Calculated properties

compound & space group & functional & width of the hyperbolic frequency range [eV] & average interband ε₂ between 800 and 2500 nm \\
\hline
tetragonal Mg4CuAg3 & P4/mmm, No. 123 & r2SCAN & 0.00 & 13 \\
KHPo & Pm & r²SCAN+rVV10 & 2.38 & 0.08 \\
rhombohedral Sc2Co3Ir & R-3m, No. 166 & r2SCAN & 0.00 & 47 \\
orthorhombic NdNiIn4 & Cmcm, No. 63 & r2SCAN & 0.00 & 43 \\
tetragonal Nb2RuAu & P4/mmm, No. 123 & r2SCAN & 0.00 & 49 \\
tetragonal Ba2CaPt4Ga3 & P-4m2, No. 115 & r2SCAN & 0.00 & 32 \\
trigonal Ti3CSbN & P-3m1, No. 164 & r2SCAN & 0.00 & 43 \\
hexagonal Ti6NiTe2 & P-62m, No. 189 & r2SCAN & 0.01 & 42 \\
tetragonal Rh4IrPd & P4/mmm, No. 123 & r2SCAN & 0.00 & 77 \\
hexagonal MgCuSn & P-62m, No. 189 & r2SCAN & 0.00 & 50 \\
trigonal Pd2AuSe3 & P-3m1, No. 164 & r2SCAN & 0.00 & 31 \\
monoclinic Ag3BrCl3 & P21/m, No. 11 & r²SCAN+rVV10 & 1.19 & 9.9 \\